MoCoNi₂ (I4̄m2, #119) was studied in r²SCAN, where its V/N equals 12 Å^3/atom. CsCl-type PdIn (uniaxial strain ε = +0.8% along [110]) was studied in HSE, where its V/N equals 18 Å^3/atom.